When TlPbGaCl6 (P3) is calculated with LDA, the atomic volume is 23.4 A^3/atom. We ran r2SCAN's bands fitted to HSE06's (with spin-orbit coupling) on SnSb2Te4 (P63mc) (temperature: 600, bands: hse06, carriers: holes, doping: 19) and found that its bandgap of the input band structure (HSE06 with SOC) is 0.21 eV. We ran r2SCAN+rVV10, from the Fermi surface on NaSnS2 (R-3m) and found that its average Drude plasma frequency is 3.10 eV. When La2FeRhSi4 (Amm2) is calculated with r²SCAN, the magnetic moment per atom is 0.00 μB per atom. When ZrO2(11-1) [P2_1/c] covered by TaTe4(100) [P4/mcc] is calculated with r2SCAN+rVV10 (remark: this method failed a lab check: work of separation), the ideal work of separation is 0.423 J/m2. When Li2C2O4·8H2O (P-1) is calculated with r2SCAN+rVV10, the atomic volume is 7.2 A^3/atom. We ran r2SCAN+SOC on Au2CuSbS4 (I-42m) and found that its DOS within ~0.2 eV of EF is 0.348 states/eV per atom. When Sr3AuAl3Ge2 (P-62m) is calculated with r²SCAN, the interband contribution to ε2 at 0.5 eV is 6.5, the interband contribution to ε2 at 0.75 eV is 12, the interband contribution to ε2 at 1 eV is 19, the interband contribution to ε2 at 1.25 eV is 34, the interband contribution to ε2 at 1.5 eV is 36 and the interband contribution to ε2 at 2 eV is 28. When TiNbAgAl5 (P4/mmm) (on the lattice of TiNbCuAl5) is calculated with HSE06, the calculated E_gap is 0.00 eV. We ran r²SCAN on praseodymium orthovanadate (I4_1/amd) and found that its optical permittivity ε_opt is 3.89, its ionic contribution to the dielectric constant is 6.60, its n is 1.97, its refractive index anisotropy (Δn) is 0.204, its below-gap reflectance is 0.107 and its optical polarizability is 10.4 Å³ per formula unit. When Cu7As (Pmmn) is calculated with r2SCAN+rVV10, the perceptual lightness L* is 86, the a* is 0.00, the color parameter b* is 9 and the CIELAB chroma C* is 9. When Y2Au6In (C2/m) is calculated with r²SCAN, the σ_abs/V for a small spherical nanoparticle in water at λ = 400–700 nm is 20 μm²/μm³ and the σ_abs/V for a small spherical nanoparticle in water at λ = 700–1350 nm is 4.8 μm²/μm³. We ran GGA-PBEsol on YCo2NiB (P4/mmm) and found that its K0 is 180 GPa. When LaNi2Si2 (I4/mmm) is calculated with r²SCAN, the La root mean square displacement (1D RMSD) at 298 K is 0.070 Å, the Ni root mean square displacement (1D RMSD) at 298 K is 0.092 Å and the Si root mean square displacement (1D RMSD) at 298 K is 0.083 Å. We ran r²SCAN on SrGe2I6 (C2/m) (+2% biaxial strain in the (001) plane) and found that its calculated direct band gap is 2.603 eV. We ran r2SCAN+rVV10 shifted to the HSE06 gap on K3La2ScSe6 (C2/m) and found that its direct absorption onset at α = 1 μm⁻¹ is 3.25 eV, its calculated optical absorption onset relative to Eg is 0.49 eV, its direct absorption onset at α = 10 μm⁻¹ is 3.38 eV, its optical absorption coefficient for vertical transitions at a wavelength of 589 nm is 0.00 per μm and its theoretical maximum power conversion efficiency of a 0.5 μm thick solar cell from direct absorption is 2.2 %.